DFT results

rhombohedral RaOsF6 [R-3m, No. 166] | DFT-HSE06 | calculated VBM–CBM gap: 2.22 eV